Simulation summary

RuAuF6 (#148) / DFT-r2SCAN (remark: elastically unstable) / elastic stiffness constant C15: 0.5 GPa
Ca2ZnSi (P21/m) / DFT-r2SCAN / elastic stiffness constant C11: 83.3 GPa / elastic stiffness constant C12: 27.6 GPa / elastic stiffness constant C13: 21.9 GPa / elastic stiffness constant C22: 101 GPa / elastic stiffness constant C23: 32.1 GPa / elastic stiffness constant C33: 65.3 GPa
Ba5Mg2Zn (Pbam) / DFT-r2SCAN / elastic stiffness constant C11: 22.8 GPa / elastic stiffness constant C12: 6.6 GPa / elastic stiffness constant C13: 7.7 GPa / elastic stiffness constant C22: 27.3 GPa / elastic stiffness constant C23: 8.5 GPa / elastic stiffness constant C33: 28.2 GPa
PdSe2O6 (#14) / DFT-r2SCAN / elastic stiffness constant C11: 125 GPa / elastic stiffness constant C12: 33.0 GPa / elastic stiffness constant C13: 25.7 GPa / elastic stiffness constant C22: 36.3 GPa / elastic stiffness constant C23: 30.6 GPa / elastic stiffness constant C33: 59.1 GPa
InLaCa2Te4 (#10) / r2SCAN+rVV10 / elastic stiffness constant C46: 13.8 GPa
Cd2ZnTe2Se (Cmc21) / r2SCAN+rVV10 / elastic stiffness constant C44: 14.0 GPa / elastic stiffness constant C55: 14.1 GPa / elastic stiffness constant C66: 16.0 GPa
Th3Tl5 (Cmcm) / DFT-r2SCAN / elastic stiffness constant C44: 32.4 GPa / elastic stiffness constant C55: 26.6 GPa / elastic stiffness constant C66: 28.5 GPa
WErO4Cl (#12) / DFT-r2SCAN (remark: elastically unstable) / elastic stiffness constant C44: 17.0 GPa / elastic stiffness constant C55: 37.7 GPa / elastic stiffness constant C66: 0.9 GPa / elastic stiffness constant C15: 10.1 GPa / elastic stiffness constant C25: -0.1 GPa / elastic stiffness constant C35: -4.2 GPa
Li7SbO6 (#146) / DFT-r2SCAN / elastic stiffness constant C11: 169 GPa / elastic stiffness constant C12: 60.3 GPa / elastic stiffness constant C13: 61.9 GPa / elastic stiffness constant C33: 182 GPa / elastic stiffness constant C44: 77.0 GPa / elastic stiffness constant C14: 8.8 GPa
C2H6BaN4O5 (#14) / r2SCAN+rVV10 / elastic stiffness constant C44: 21.6 GPa / elastic stiffness constant C55: 6.1 GPa / elastic stiffness constant C66: 9.7 GPa / elastic stiffness constant C15: -2.3 GPa / elastic stiffness constant C25: -4.2 GPa / elastic stiffness constant C35: -1.7 GPa
Ti23MgO40 (#8) / r2SCAN+U / elastic stiffness constant C46: 1.6 GPa
UCu3K2S5 (#63) / DFT-r2SCAN / elastic stiffness constant C11: 105 GPa / elastic stiffness constant C12: 23.4 GPa / elastic stiffness constant C13: 16.1 GPa / elastic stiffness constant C22: 49.2 GPa / elastic stiffness constant C23: 20.7 GPa / elastic stiffness constant C33: 88.0 GPa
CsLiLa2O4 (Cmcm) / DFT-r2SCAN / elastic stiffness constant C44: 29.0 GPa / elastic stiffness constant C55: 47.6 GPa / elastic stiffness constant C66: 22.4 GPa
Rh5Ir (Cmmm) / DFT-r2SCAN / elastic stiffness constant C44: 208 GPa / elastic stiffness constant C55: 209 GPa / elastic stiffness constant C66: 209 GPa
Mn5CaCl12 (#12) / r2SCAN+U+rVV10 / elastic stiffness constant C46: -1.4 GPa
CaMg3Zn (P21/m) / DFT-r2SCAN / elastic stiffness constant C11: 59.0 GPa / elastic stiffness constant C12: 33.6 GPa / elastic stiffness constant C13: 18.7 GPa / elastic stiffness constant C22: 36.5 GPa / elastic stiffness constant C23: 31.2 GPa / elastic stiffness constant C33: 67.1 GPa
In2MgGeN4 (#121) / DFT-r2SCAN / elastic stiffness constant C11: 211 GPa / elastic stiffness constant C12: 113 GPa / elastic stiffness constant C13: 127 GPa / elastic stiffness constant C33: 186 GPa / elastic stiffness constant C44: 107 GPa / elastic stiffness constant C66: 95.1 GPa
VPdRbS4 (#140) / r2SCAN+rVV10 / elastic stiffness constant C11: 32.6 GPa / elastic stiffness constant C12: 6.9 GPa / elastic stiffness constant C13: 7.6 GPa / elastic stiffness constant C33: 94.8 GPa / elastic stiffness constant C44: 4.0 GPa / elastic stiffness constant C66: 5.6 GPa
Pd6Ba2SiB (#166) / DFT-r2SCAN / elastic stiffness constant C11: 120 GPa / elastic stiffness constant C12: 85.8 GPa / elastic stiffness constant C13: 95.1 GPa / elastic stiffness constant C33: 136 GPa / elastic stiffness constant C44: 23.0 GPa / elastic stiffness constant C14: -7.3 GPa
Sn3Pd2Mg4 (#12) / DFT-r2SCAN / elastic stiffness constant C44: 29.3 GPa / elastic stiffness constant C55: 25.0 GPa / elastic stiffness constant C66: 27.3 GPa / elastic stiffness constant C15: 0.3 GPa / elastic stiffness constant C25: -1.5 GPa / elastic stiffness constant C35: -3.6 GPa
Ba3TiMo2O9 (C2) / r2SCAN+U and PBEsol+U / elastic stiffness constant C11: 309 GPa / elastic stiffness constant C12: 101 GPa / elastic stiffness constant C13: 107 GPa / elastic stiffness constant C22: 294 GPa / elastic stiffness constant C23: 105 GPa / elastic stiffness constant C33: 301 GPa
MoMgLa2O6 (#2) / r2SCAN+U / elastic stiffness constant C24: 12.5 GPa / elastic stiffness constant C25: 3.7 GPa / elastic stiffness constant C26: -4.8 GPa / elastic stiffness constant C34: 26.9 GPa / elastic stiffness constant C35: 9.0 GPa / elastic stiffness constant C36: 5.2 GPa
Ga4CuPd3Sr2 (#115) / DFT-r2SCAN / elastic stiffness constant C11: 121 GPa / elastic stiffness constant C12: 50.5 GPa / elastic stiffness constant C13: 76.2 GPa / elastic stiffness constant C33: 102 GPa / elastic stiffness constant C44: 24.4 GPa / elastic stiffness constant C66: 10.7 GPa
Ni2ZrLaGe2 (#164) / DFT-r2SCAN / elastic stiffness constant C11: 225 GPa / elastic stiffness constant C12: 78.9 GPa / elastic stiffness constant C13: 71.4 GPa / elastic stiffness constant C33: 165 GPa / elastic stiffness constant C44: 57.0 GPa / elastic stiffness constant C14: 15.3 GPa